DFT results

crystal & space group & functional & remark & result \\
\hline
Li5 Mn4 O10 & C2, monoclinic & r2SCAN+U & - & conventional cell volume 339.0 Å³; number of formula units Z 2 \\
Cs2 F5 H1 V2 & P4/mmm, tetragonal & r2SCAN+U & - & conventional cell volume (Z = 1) 154.4 Å³; volume per atom 15.44 Å³ \\
Au1 Ba1 Sn1 & Imm2, orthorhombic & DFT-PBEsol & doubtful: two programs disagree under PBEsol & conventional cell volume (Z = 4) 336.5 Å³; volume per atom 28.05 Å³ \\
Ga1 Ir1 La1 & P4/nmm, tetragonal & DFT-PBE & - & conventional cell volume (6 atoms) 136.7 Å³ \\